DFT results

According to MACE-MPA-0 (machine-learned potential), manganese nickel nitride (Mn₃NiN) (P4̄m2, no. 115) (remark: doubtful) has a unit cell volume (5 atoms) of 52.81 Å³.
At the r2SCAN level, Gd3NiGa5 (P-62m) shows a unit-cell volume (Z = 1) of 176.0 Å³.
At the PET-OMat-S+D3(BJ) (machine-learned potential) level, Zn2Cd2Se2TeS (P1) shows a unit cell volume of 207.6 Å³ and a number of formula units Z of 1.
At the PET-OMat-S+D3(BJ) (machine-learned potential) level, trigonal Te (P3121) shows a unit cell volume (3 atoms) of 98.20 Å³ and a volume per atom of 32.73 Å³.
At the r2SCAN level, Mg₆WSeO₁₂ (R3̄, no. 148) shows a unit cell volume (hexagonal axes, 60 atoms) of 627.7 Å³.
According to PBEsol, SO3 (P6322) has a unit cell volume of 59.55 Å³, a number of formula units Z of 2 and a volume per atom of 7.443 Å³.
According to PET-MAD-S 1.6 (machine-learned potential), lanthanum titanium aluminum oxide (La₃Ti₂AlO₉) (P4/mmm, no. 123) has a volume of the unit cell (Z = 1) of 175.8 Å³.
At the PBEsol level, Be₃Mg₃SeTe₅ (P3m1, no. 156) shows a unit cell volume of 315.9 Å³ and a number of formula units Z of 1.
At the PBEsol level, Fe₃Zn intermetallic (Cmmm, no. 65) (remark: doubtful) shows a unit-cell volume (Z = 2) of 87.86 Å³ and a volume per atom of 10.98 Å³.
According to r2SCAN, MgRhCuGa intermetallic (F4̄3m, no. 216) has a unit cell volume of 222.1 Å³ and a number of atoms in the cell of 16.
At the PBEsol+D3 level, lanthanum gold silicide (La₂AuSi) (Pmmm, no. 47) shows a unit-cell volume of 97.37 Å³, a number of formula units Z of 1 and a volume per atom of 24.34 Å³.
According to HSE06+D3(BJ), Zr2S3Se (C2/m) has a unit cell volume (24 atoms) of 542.2 Å³.
At the r2SCAN level, Hg3Hf6N4 (R-3m) shows a unit-cell volume (hexagonal axes, Z = 3) of 598.6 Å³.
According to revPBE+D3, Cs₂AgBiCl₆ double perovskite has a volume of the conventional unit cell (Z = 4) of 1285 Å³.
According to r²SCAN+rVV10, LaY2P3 (Immm) has a conventional cell volume (12 atoms) of 292.8 Å³ and a volume per atom of 24.40 Å³.
According to PBE, Zr₂SiO₃ (P6̄m2, no. 187) has a unit-cell volume (6 atoms) of 82.45 Å³.
According to GFN1-xTB (tight binding), ordered Ga₀.₂Al₀.₈As (Cm, no. 8) has a conventional cell volume of 442.8 Å³ and a number of atoms in the cell of 20.
At the RPBE level, NaCl-type BaSe shows a unit cell volume (8 atoms) of 307.4 Å³.
According to r2SCAN, Y₆GeP₂S₃ (C2/m, no. 12) has a conventional cell volume (24 atoms) of 541.9 Å³.
According to r2SCAN, barium lanthanum vanadium oxide (Ba₂LaVO₆) (Cmc2₁, no. 36) has a volume of the unit cell (40 atoms) of 736.0 Å³ and a volume per atom of 18.40 Å³.
At the PBEsol level, Ba₂AcLaO₄I₂ (Cm, no. 8) shows a cell volume V (40 atoms) of 1031 Å³.
According to HSE06, CsMg₃ZnSbAs₂ (Pmm2, no. 25) has a volume of the unit cell (8 atoms) of 223.4 Å³ and a volume per atom of 27.93 Å³.
According to r2SCAN, ilmenite CdSnO₃ (R3̄, no. 148) has a cell volume (hexagonal axes, Z = 6) of 390.0 Å³.
According to PET-OMat-S (machine-learned potential), LiVC2O6 (R-3) has a conventional cell volume (hexagonal axes, Z = 3) of 291.0 Å³ and a volume per atom of 9.699 Å³.